Computed values

hybrid DFT (HSE06) predicts that tetragonal Rb2HfCl4Br2 in No. 139 has a unit-cell volume (18 atoms) of 590.2 Å³.
hybrid DFT (HSE06) gives orthorhombic SrPbO3 in No. 62 a unit-cell volume of 291.2 Å³ and a number of atoms in the cell of 20.
DFT (PBEsol) predicts that AlInN2 in P3m1 has a unit cell volume (4 atoms) of 52.55 Å³.
DFT (PBEsol) gives tetragonal CuO in No. 131 a volume of the conventional unit cell of 42.81 Å³ and a number of formula units Z of 2.
PET-OMat-S (machine-learned potential) predicts that tetragonal MgCu4O5 in No. 119 has a cell volume (20 atoms) of 234.0 Å³.
DFT (r2SCAN) gives Cd2ZnGe2O7 in P-421m a unit cell volume (24 atoms) of 320.4 Å³.
MS1 gives SrZnSi2N4 in I-4 a unit cell volume of 191.0 Å³, a number of formula units Z of 2 and a volume per atom of 11.94 Å³.
DFT (r2SCAN) predicts that monoclinic Dy14MgZrSe6S18 in No. 5 has a volume of the unit cell of 2109 Å³ and a number of atoms in the cell of 80.
DFT (r2SCAN) gives cubic Cs2TiF6 in No. 225 a unit cell volume (Z = 4) of 732.0 Å³ and a volume per atom of 20.33 Å³.
revPBE+D3 gives monoclinic Pb4FeSb6S14 in No. 14 (remark: D3 may have made this false) a unit cell volume of 1141 Å³ and a number of atoms in the cell of 50.
DFT (r2SCAN) predicts that hexagonal Na2ZnTaO4 in No. 187 has a unit cell volume (Z = 1) of 109.8 Å³.
hybrid DFT (HSE06) predicts that orthorhombic Tl2Au2Se3S in No. 38 has a unit cell volume of 444.8 Å³ and a number of formula units Z of 2.
DFT (PBEsol) predicts that naquite (FeSi) has a unit cell volume of 85.54 Å³, a number of atoms in the cell of 8 and a volume per atom of 10.69 Å³.
RPBE predicts that orthorhombic KVO3 in No. 57 has a cell volume V of 372.6 Å³ and a number of formula units Z of 4.
DFT (r2SCAN) gives orthorhombic ScBiO4 in No. 65 a cell volume (12 atoms) of 154.6 Å³.
DFT (PBEsol) predicts that tetragonal CaZnGa3 in No. 119 has a unit cell volume of 187.3 Å³, a number of atoms in the cell of 10 and a volume per atom of 18.73 Å³.
DFT (PBE) gives tetragonal BaPd2PAs in No. 99 a cell volume V (Z = 1) of 109.7 Å³.
DFT (r2SCAN) gives tetragonal MgVGe in No. 129 a cell volume V (6 atoms) of 99.66 Å³.
MACE-MPA-0 (machine-learned potential) gives tetragonal K2TaVO6 in No. 123 a unit cell volume of 123.6 Å³, a number of atoms in the cell of 10 and a volume per atom of 12.36 Å³.
r²SCAN+rVV10 predicts that CsBiGeI6 in P312 has a volume of the conventional unit cell of 440.6 Å³ and a number of formula units Z of 1.
DFT (r2SCAN) predicts that tetragonal EuCo2P2 in No. 139 (remark: doubtful: it relaxed to a cell whose proportions differ from the given one's by over 8%) has a cell volume V (10 atoms) of 154.3 Å³.
r²SCAN+rVV10 predicts that rhombohedral CdIn4P4Se in No. 160 has a volume of the unit cell (hexagonal axes) of 780.3 Å³, a number of atoms in the cell of 30 and a volume per atom of 26.01 Å³.
vdW-DF-cx gives orthorhombic MgCl2 in No. 64 a cell volume V (12 atoms) of 277.3 Å³.
r²SCAN+rVV10 predicts that orthorhombic Cs2NaHgCl5 in No. 36 has a cell volume V of 1156 Å³ and a number of atoms in the cell of 36.
MACE-MPA-0 (machine-learned potential) predicts that rocksalt InAs has a volume of the conventional unit cell of 187.1 Å³, a number of atoms in the cell of 8 and a volume per atom of 23.39 Å³.
PET-OMat-S (machine-learned potential) gives wurtzite MgTe a unit cell volume (Z = 2) of 138.1 Å³ and a volume per atom of 34.52 Å³.
DFT (PBEsol) predicts that tetragonal Ta3NbMo2 in No. 139 has a cell volume of 401.3 Å³ and a number of formula units Z of 4.
r²SCAN+rVV10 gives orthorhombic Ba2ScSb2 in No. 72 a conventional cell volume (Z = 4) of 762.8 Å³.
rev-vdW-DF2 predicts that Nb5Ga3 in I4/mcm has a unit cell volume (32 atoms) of 536.3 Å³.
rVV10 gives trigonal In2Bi2Te5 in No. 164 a unit-cell volume (9 atoms) of 307.9 Å³.
DFT (r2SCAN) gives cubic RuPdZnAl in No. 216 a unit-cell volume (Z = 4) of 216.3 Å³.
hybrid DFT (HSE06) predicts that orthorhombic SnSi2Ge in No. 44 has a cell volume V of 383.9 Å³ and a number of formula units Z of 4.